1. MgCuAu14 (P4/mmm): r2SCAN 450 nm reflectance 42 %, 550 nm reflectance 60 %, 633 nm reflectance 84 %, 650 nm reflectance 87 %
2. C5H3ClCuN2O2 (Pbcm): r2SCAN+rVV10 effective electron mass in the c direction 2.0 m0, m_e*[010] 10 m0
3. HfZr4Se10 (C2/m): SCAN+rVV10 (remark: doubtful: it includes the strain energy of another functional's geometry) E_f -1.51 eV/atom
4. Ag4 Co1 Cu3 (Pm, No. 6): PET-OMat-S (machine-learned potential) E_f 0.19 eV/atom
5. Al1 As1 In5 N5 (P-6m2, No. 187): r2SCAN+D3(BJ) atomic volume 16.7 Å³ per atom
6. Ga1 La1 Y3 Zn3 (R-3m, No. 166), ordered R-3m structure with 50% unlike-atom pairs: SevenNet-0 (machine-learned potential) incompressibility 58 GPa
7. cubic NbN (100)/hexagonal Si3N4 (10-10): r2SCAN+rVV10 shortest distance across the interface 1.75 Å, interface dipole (ID) -2.82 eV
8. Cl8 Cr1 Cs5 (Cmmm, No. 65): r2SCAN+U+rVV10 shifted to the HSE06 gap n_∞ 1.55, ε_∞ 2.39, refractive index at 589 nm 1.57, optical birefringence (λ → ∞) 0.009, optical birefringence at 589 nm 0.011, ν_d 36
9. Ir2 Sc1 Si4 (Pnma, No. 62): r2SCAN mean Bader basin volume V_Bader of Sc 10.5 Å^3, mean Bader basin volume V_Bader of Ir 23.2 Å^3, mean Bader basin volume V_Bader of Si 12.0 Å^3
10. Cd2GeBr6 (P-31m): r2SCAN+rVV10 electric field gradient V_zz at Cd 0.60 ×10²¹ V/m², EFG asymmetry (Cd) 0.00, electric field gradient V_zz at Ge 0.76 ×10²¹ V/m², EFG asymmetry (Ge) 0.00, modulus of the germanium nuclear quadrupole coupling e²Qq/h 3.61 MHz, highest zero-field quadrupole resonance frequency of the Ge nuclei 0.602 MHz
11. Cl4 Zr1 (I-42m, No. 121), P = 8 GPa: LDA frequency of the lowest Γ-point optical mode (negative values denote imaginary frequencies) 71.61 cm⁻¹
12. I6 Pb1 Pt1 (C2/m, No. 12): r2SCAN+rVV10 centroid of the occupied I 5p PDOS (E_VBM = 0) -1.89 eV
13. Cr2O3 (R-3c): r2SCAN+U shifted to the HSE06 gap real part of the refractive index at 589 nm with the electric field perpendicular to c 2.32, n_c(589 nm) 2.35; vs lab value: refractive index = 2.5 (trigonal, in the basal plane), refractive index = 2.5 (corundum, at 589 nm, along c)
14. Bi1 Ga1 In2 S6 (P21/m, No. 11), vanadium replacing Ga: r2SCAN+rVV10 with HSE06 band edges number of unpaired spins in charge state +2 0.00, number of unpaired spins in charge state +1 1, number of unpaired spins in charge state 0 2, number of unpaired spins in charge state -1 3
15. Np2 S6 Tl3 Zr1 (C2/m, No. 12): r2SCAN+rVV10 atomic volume 25.5 Å³ per atom
16. Al1 Cd1 S1 Sb1 (R3m, No. 160), O_Sb center, at the defect's most favorable μ limit: r2SCAN+rVV10 with HSE06 band edges E_f(q = +1, E_F = E_VBM) 2.12 eV, E_f(q = 0, E_F = E_VBM) 3.09 eV, E_f(q = -1, E_F = E_VBM) 3.84 eV
17. Ba1 F12 V2 (C2, No. 5): r2SCAN+rVV10 (remark: without LO-TO splitting) ω_max(Γ) 802 cm⁻¹
18. Al1 As1 S1 Si1 (P3m1, No. 156), two-dimensional crystal, 3L: PET-MAD-S 1.6+D3(BJ) (machine-learned potential) cleavage energy E_cl 0.30 J/m^2
19. Cu1 Ga3 P2 Se2 (P-4m2, No. 115): r2SCAN (remark: without LO-TO splitting) ω_max(Γ) 373 cm⁻¹
20. NiPt(BO3)2 (R-3): HSE06 calculated lowest direct bandgap 3.99 eV, calculated E_g^SOC 3.91 eV
21. Hg2 Na2 Se1 Te1 (C2/m, No. 12): optPBE-vdW E_f -0.53 eV/atom
22. Nb1 O5 V1 (P21/m, No. 11), (010) surface, 7.4 Å thick: r2SCAN surface electron affinity χ 5.03 eV
23. MgHf2O5 (Cmcm): r2SCAN (remark: without LO-TO splitting) ω_max(Γ) 746 cm⁻¹
24. Cu1 O6 Sr2 Ta1 (C2/m, No. 12): r2SCAN shifted to the HSE06 gap calculated absorption onset energy minus bandgap 0.22 eV, E_onset (direct absorption, α = 10/μm) 2.21 eV, direct absorption coefficient at 589 nm 4.9 per μm, limiting efficiency of a 0.5-micrometre-thick solar cell based on the direct absorption spectrum 22.6 %
25. 51R-SiC (R3m, No. 160): r2SCAN slope of E_g versus pressure 0.9 meV/GPa, calculated band gap volume deformation potential -0.21 eV, calculated direct-gap volume deformation potential a_V -0.46 eV, bulk modulus 228 GPa; vs lab value: SiC (3C, F-43m): pressure slope of the gap = -4 meV/GPa (indirect gap, initial slope at zero pressure, corrected for TO(X) phonon shift, optical absorption), bulk modulus = 218 GPa (XRD)
26. Al1 Pd2 Pr1 (Pnma, No. 62): r2SCAN incompressibility 101 GPa
27. CaLaZn4 (Imm2): r2SCAN mean Bader basin volume V_Bader of Ca 14.8 Å^3, mean Bader basin volume V_Bader of La 24.2 Å^3, mean Bader basin volume V_Bader of Zn 22.6 Å^3
28. CaMgSn (Pnma): HSE06 + SOC undoped c-axis Seebeck coefficient at 300 K -81 μV K⁻¹, undoped c-axis Seebeck coefficient at 600 K -79 μV K⁻¹, undoped c-axis Seebeck coefficient at 900 K -65 μV K⁻¹
29. Cd1 H1 I1 S1 (Pmn21, No. 31): r2SCAN+rVV10 splitting of the top two valence bands 0.25 eV
30. H5 Li4 Rh1 (I4/mmm, No. 139): r2SCAN + SOC (remark: The undoped crystal's own electrons and holes change the coefficient by 10 μV/K or more up to 10²¹ per cm³ at 300 K, up to 10²¹ at 600 K and up to 10²¹ at 900 K, and the second set's often at heavier doping and lower temperature too. Those values, of which some even have their sign reversed, hang on the overlap, and on giving electrons and holes the same relaxation time. r2SCAN can close a real gap) Seebeck tensor component S_aa at 300 K without doping -3 μV K⁻¹, Seebeck tensor component S_aa at 600 K without doping -7 μV K⁻¹, Seebeck tensor component S_aa at 900 K without doping -10 μV K⁻¹, undoped c-axis Seebeck coefficient at 300 K 3 μV K⁻¹, undoped c-axis Seebeck coefficient at 600 K 5 μV K⁻¹, undoped c-axis Seebeck coefficient at 900 K 8 μV K⁻¹
31. Ti2 W1 (P21/m, No. 11): r2SCAN J_s 0.11 T, spin polarization at E_F 1 %
32. Hf3Ir2CuAl3 (P31m): LDA density of states within about 0.4 eV of the Fermi energy 0.368 states/eV per atom